Calculated properties

- Cs3Nb2Br9 (space group P63/mmc), (0001) surface, ending in Cs over 3 Br: r²SCAN+rVV10 tensile surface stress averaged over directions 0.1 N/m
- scheelite-type AgTcO4 (space group I41/a), (101) surface, ending in Ag over O: r2SCAN meta-GGA tensile surface stress averaged over directions 0.2 N/m